At the DFT-r2SCAN level, monoclinic LaYAu<sub>4</sub> (C2/m) shows an E above hull of 40 meV/atom, an E<sub>coh</sub> of 4.49 eV atom⁻¹, an electronic density of states at the Fermi level N(E<sub>F</sub>) of 0.45 per eV per atom, a band-structure Sommerfeld coefficient γ<sub>band</sub> of 6.30 mJ/(mol K²), a volumetric mass density of 12.36 g/cm³ and a formation energy with SOC of -0.866 eV atom⁻¹.

At the PBEsol+DMFT level, SnMoS3Te (P3m1) (at 4 GPa) shows an electronic specific-heat coefficient γ of 6.318 mJ/(mol K²).

According to r²SCAN, harmonic, tetragonal Zr<sub>2</sub>MoIn (P4/mmm) has a r2SCAN first phonon gap ω<sub>top</sub>/ω<sub>bottom</sub> (no gap = 1) of 1, a zero-point energy (ZPE) calculated with r2SCAN of 27.4 meV/atom and a vibrational entropy S<sub>vib</sub> at 298 K (r2SCAN) of 142.8 J/(mol K).

According to PBEsol+DMFT, NiAg3 (Pmmm) has an electronic specific-heat coefficient γ of 8.020 mJ/(mol K²).